formula; symmetry; functional; result
C₆H₁₀N₄O₄; P1̄; r2SCAN+rVV10; "electrons per atom (filled shells, C 2p) 2.4; band centre from the valence band top (filled shells, C 2p) -6.31 eV; electrons per atom (filled shells, H 1s) 0.6; band centre from the valence band top (filled shells, H 1s) -6.24 eV; electrons per atom (filled shells, O 2p) 4.5; band centre from the valence band top (filled shells, O 2p) -4.20 eV"
BaNdCuO₅B; P4bm; r2SCAN+U; "electrons per atom (filled shells, Ba 5p) 5.9; band centre from the valence band top (filled shells, Ba 5p) -11.31 eV; electrons per atom (filled shells, Nd 5d) 1.2; band centre from the valence band top (filled shells, Nd 5d) -3.27 eV; electrons per atom (filled shells, Cu 3d) 9.2; band centre from the valence band top (filled shells, Cu 3d) -3.58 eV"
In₃Fe₂La₁₂; I4/mmm; r2SCAN; "electrons per atom (filled shells, La 5d) 2.2; band centre from the Fermi level (filled shells, La 5d) -1.24 eV; electrons per atom (filled shells, La 4f) 0.1; band centre from the Fermi level (filled shells, La 4f) -0.90 eV; electrons per atom (filled shells, Fe 3d) 6.7; band centre from the Fermi level (filled shells, Fe 3d) -2.53 eV"
D019 Co₃Mo; P6₃/mmc; r2SCAN; "electrons per atom (filled shells, Mo 4d) 5.4; band centre from the Fermi level (filled shells, Mo 4d) -3.28 eV; electrons per atom (filled shells, Co 3d) 7.8; band centre from the Fermi level (filled shells, Co 3d) -2.34 eV"